Calculated properties

monoclinic Ag<sub>4</sub>AlIn<sub>3</sub>Te<sub>8</sub> (space group C2) | r2SCAN meta-GGA | unit cell volume: 1062 Å³ | number of formula units Z: 2
ilmenite-type calcium metaplumbate (space group R-3) | HSE06 hybrid DFT | unit cell volume (hexagonal axes, Z = 6): 430.5 Å³
Ca2YAlO5 (space group Ima2) | r2SCAN meta-GGA | unit cell volume (Z = 4): 432.0 Å³
monoclinic Mg<sub>2</sub>AuGa<sub>2</sub> (space group C2/m) | r2SCAN meta-GGA | cell volume: 380.0 Å³ | number of formula units Z: 4
cubic MoSi (space group P2<sub>1</sub>3) | DFT (PBEsol) | unit-cell volume (Z = 4): 113.3 Å³ | volume per atom: 14.16 Å³
monoclinic Cd<sub>2</sub>Sn<sub>2</sub>P<sub>3</sub>Sb (space group C2) | PET-OMat-S (machine-learned potential) | cell volume V: 455.9 Å³ | number of formula units Z: 2
orthorhombic Sr<sub>2</sub>HfZrO<sub>6</sub> (space group Pmm2) | MACE-MPA-0 (machine-learned potential) | unit cell volume: 145.7 Å³ | number of formula units Z: 1 | volume per atom: 14.57 Å³
rhombohedral CaPbSSe (space group R3m) | r2SCAN meta-GGA | unit cell volume (hexagonal axes, Z = 3): 318.6 Å³ | volume per atom: 26.55 Å³
orthorhombic TiVSi<sub>4</sub> (space group Amm2) | DFT (PBEsol) | conventional cell volume: 159.5 Å³ | number of formula units Z: 2
orthorhombic Zr<sub>2</sub>Rh<sub>5</sub>Al (space group Pbam) | r2SCAN meta-GGA | cell volume V (Z = 2): 244.2 Å³ | volume per atom: 15.26 Å³
cubic V<sub>6</sub>SiAs (space group Pm-3) | LAK | conventional cell volume (8 atoms): 106.9 Å³
orthorhombic Sr<sub>3</sub>Pd<sub>2</sub>Al<sub>9</sub> (space group Immm) | r2SCAN meta-GGA | cell volume V: 590.8 Å³ | number of formula units Z: 2
trigonal Cd<sub>2</sub>SSe (space group P3m1) | PET-OMat-S (machine-learned potential) | unit cell volume: 112.0 Å³ | number of formula units Z: 1 | volume per atom: 28.00 Å³
LiMgAlF6 (space group P321) | r2SCAN meta-GGA | unit cell volume: 268.9 Å³ | number of atoms in the cell: 27
1T-tantalum(IV) selenide | r2SCAN+rVV10 | unit cell volume (Z = 1): 66.40 Å³ | volume per atom: 22.13 Å³
D022 tantalum trialuminide | r2SCAN+rVV10 | unit cell volume (Z = 2): 124.5 Å³